tetragonal PbTiO3 by MS2 → cell volume V (5 atoms) 61.60 Å³, volume per atom 12.32 Å³